Calculated properties

| compound | space group | system | theory | result |
|---|---|---|---|---|
| MoAlGe(010) | Fdd2 | slab: large | RPBE | N adsorption energy (RPBE) -0.66 eV |
| LaSn | Pnma | (410) surface | RPBE | N adsorption energy (RPBE) -1.22 eV |
| Ca4YNi8Si2 | I41/a | (211) surface | RPBE | N adsorption energy (RPBE) -0.87 eV |
| LaNiZn | P-62m | (11-21) surface | RPBE | N adsorption energy (RPBE) -0.89 eV; N2 adsorption energy (RPBE) -0.44 eV; relative adsorption energy Ead(N) − Ead(N2) at the RPBE level -0.46 eV |